DFT results

When an O_N-B_Ga pair in GaN is calculated with DFT (r2SCAN), the binding energy (positive if they attract) (B_Ga(0) + O_N(+1) → B_Ga–O_N(+1)) is 0.51 eV.

We ran PBE0 on an O_N-C_Si pair in β-Si3N4 (remark: some electrons of C_Si–O_N(-3) may be the host's own; the host may rearrange around O_N(-1)) and found that its binding energy (positive if they attract) (C_Si(-2) + O_N(-1) → C_Si–O_N(-3)) is 1.43 eV.